Simulation summary

Calculations on LaHBr (R$\bar{3}$m) with vdW-DF-cx yield a conventional cell volume (hexagonal axes) of 429.8 Å³ and a number of formula units Z of 6.
Calculations on MgZr$_3$Tc$_2$ (P4/mmm) with DFT (r2SCAN) yield a conventional cell volume (Z = 1) of 116.9 Å³.
Calculations on CsCl-type ZrPd with DFT-PBE yield a conventional cell volume of 37.64 Å³ and a number of formula units Z of 1.
Calculations on Ca$_3$AsI$_3$ (Pm$\bar{3}$m) with DFT (r2SCAN) yield a conventional cell volume of 242.3 Å³ and a number of atoms in the cell of 7.
With DFT (r2SCAN), we obtain for YAlWSe$_6$ (P312) a conventional cell volume (9 atoms) of 222.2 Å³.
Calculations on BaCa$_2$InO$_4$F (I4/mcm) with SevenNet-0 (machine-learned potential) yield a conventional cell volume (36 atoms) of 552.0 Å³.
Calculations on W (tungsten) (Im$\bar{3}$m) with PET-MAD-S 1.6 (machine-learned potential) yield a conventional cell volume (2 atoms) of 31.87 Å³.
With DFT-PBEsol, we obtain for NiCu6 (P-1) a conventional cell volume (Z = 1) of 78.00 Å³.
Calculations on Ba2RuPbO6 (P4/mmm) with vdW-DF-C09 yield a conventional cell volume (10 atoms) of 148.3 Å³.
With hybrid DFT (HSE06), we obtain for La3ZnIn2 (P4/mmm) a conventional cell volume (6 atoms) of 178.0 Å³.
Calculations on CaAgAl$_6$ (P4/mmm) with DFT (r2SCAN) yield a conventional cell volume (Z = 1) of 159.0 Å³.
With DFT (r2SCAN), we obtain for Ta$_8$Ir (I4/mmm) a conventional cell volume of 314.5 Å³ and a number of formula units Z of 2.
Calculations on Pb$_3$HfZr$_2$O$_9$ (Cmmm) with SevenNet-0 (machine-learned potential) yield a conventional cell volume of 443.5 Å³ and a number of atoms in the cell of 30.
With DFT (r2SCAN), we obtain for BaAg$_2$As$_2$ (I4/mmm) a conventional cell volume (Z = 2) of 235.4 Å³.
Calculations on In$_2$TeSe (R3m) with MACE-MPA-0+D3(BJ) (machine-learned potential) yield a conventional cell volume (hexagonal axes, 24 atoms) of 781.9 Å³.
With SevenNet-0+D3(BJ) (machine-learned potential), we obtain for Li$_3$SrAlTe$_4$ (P$\bar{4}$3m) a conventional cell volume of 272.4 Å³ and a number of atoms in the cell of 9.
Calculations on SrMn$_2$Sb$_2$ (P$\bar{3}$m1) with HISS (remark: not the ground state; doubtful: it relaxed to a cell whose proportions differ from the given one's by over 8%) yield a conventional cell volume of 148.6 Å³, a number of atoms in the cell of 5 and a volume per atom of 29.72 Å³.
With PBE0, we obtain for red bronze KMo$_3$O$_9$ (C2/m) a conventional cell volume (52 atoms) of 743.1 Å³.
With DFT (r2SCAN), we obtain for Sr$_3$Pd$_2$Au$_2$Ge$_4$ (Immm) a conventional cell volume of 501.8 Å³ and a number of atoms in the cell of 22.
With DFT (r2SCAN), we obtain for Ba$_2$Pt$_4$GeSb$_3$ (P$\bar{4}$m2) a conventional cell volume (10 atoms) of 234.6 Å³.
With DFT (r2SCAN), we obtain for CuZnAl$_4$ (I4$_1$/amd) a conventional cell volume (Z = 4) of 393.8 Å³ and a volume per atom of 16.41 Å³.
Calculations on TiIrZn (Pnma) with DFT (r2SCAN) yield a conventional cell volume of 176.9 Å³ and a number of atoms in the cell of 12.
Calculations on TaNbMoAu (F-43m) with MACE-MPA-0 (machine-learned potential) yield a conventional cell volume (16 atoms) of 275.7 Å³ and a volume per atom of 17.23 Å³.
With LAK, we obtain for TaNbSe8 (P422) a conventional cell volume of 237.6 Å³, a number of atoms in the cell of 10 and a volume per atom of 23.76 Å³.